r²SCAN+rVV10 predicts that potassium thallium rhenium chloride (KTlReCl6) (P-31c) has a conventional cell volume of 539.1 Å³ and a number of formula units Z of 2.

r²SCAN+rVV10 gives lanthanum copper oxide (LaCuO3) (Pm-3m) a unit cell volume of 56.29 Å³ and a number of atoms in the cell of 5.

r2SCAN predicts that potassium sodium chromium arsenide (K2NaCrAs2) (Ibam) has a unit cell volume (24 atoms) of 653.3 Å³.

SevenNet-l3i5 (machine-learned potential) predicts that HfGeZr2S8 (P-42m) has a volume of the unit cell (12 atoms) of 246.4 Å³ and a volume per atom of 20.53 Å³.

PBEsol gives D022 VNi3 (I4/mmm) a volume of the conventional unit cell (8 atoms) of 86.08 Å³ and a volume per atom of 10.76 Å³.

HSE06 gives the Mn-Ir-Co compound MnIrCo4 (F-43m) a volume of the unit cell (Z = 4) of 297.1 Å³ and a volume per atom of 12.38 Å³.

r2SCAN predicts that CsIr8Zn2Al4As2 (P4/mmm) has a volume of the unit cell (Z = 1) of 283.4 Å³.

r2SCAN gives calcium iron ruthenium oxide (Ca7FeRu16O48) (P-31m) a cell volume of 888.5 Å³, a number of formula units Z of 1 and a volume per atom of 12.34 Å³.

PBE gives Cd4ZnSe4Te (R3m) a cell volume (hexagonal axes) of 893.0 Å³ and a number of formula units Z of 3.

PBE+U predicts that iron silver fluoride (Fe2AgF6) (P4_2nm) has a conventional cell volume of 251.3 Å³ and a number of formula units Z of 2.

r²SCAN+U+rVV10 gives manganese thorium iodide (MnThI6) (P-31m) a volume of the unit cell of 337.8 Å³ and a number of atoms in the cell of 8.

r2SCAN gives lead platinum plutonium oxide (Pb2PtPuO6) (C2/m) a unit cell volume of 300.4 Å³ and a number of formula units Z of 2.

r2SCAN predicts that Hg2Be3S4Se (R3m) has a unit cell volume (hexagonal axes) of 571.9 Å³ and a number of formula units Z of 3.

optPBE-vdW gives Ta4Si3P (R-3m) a unit cell volume (hexagonal axes, Z = 3) of 411.0 Å³.

r2SCAN gives tungsten palladium telluride (WPd5Te) (P4/mmm) a volume of the conventional unit cell of 121.5 Å³ and a number of atoms in the cell of 7.

r²SCAN+rVV10 predicts that indium tin chloride (InSn2Cl5) (I4/mcm) has a volume of the unit cell of 865.0 Å³ and a number of formula units Z of 4.

PBEsol gives the V-Mn-Cd compound VMn2Cd (Cmmm) (remark: doubtful) a volume of the unit cell (8 atoms) of 109.2 Å³.

PET-OMAD-S (machine-learned potential) predicts that WMoPt2 (P4/mmm) has a unit cell volume (4 atoms) of 59.83 Å³ and a volume per atom of 14.96 Å³.

r2SCAN predicts that Al2GeS (I-42d) has a volume of the unit cell (16 atoms) of 350.2 Å³.

PET-OMat-S (machine-learned potential) gives Mg4SeTe3 (Cmmm) a volume of the unit cell of 404.0 Å³ and a number of formula units Z of 2.

r²SCAN+rVV10 predicts that NiCoMnMo4B7N7SeS7Cl6 (P3) has a volume of the conventional unit cell (Z = 2) of 1121 Å³.

r²SCAN+rVV10 gives NaSb3O4Br2 (Amm2) a conventional cell volume of 355.0 Å³ and a number of atoms in the cell of 20.

r2SCAN gives Ta5Sb (Cmmm) a unit cell volume (Z = 2) of 220.8 Å³.

r²SCAN+SOC predicts that Al2Zr2Se3S3 (Pm) has a volume of the unit cell of 213.2 Å³ and a number of formula units Z of 1.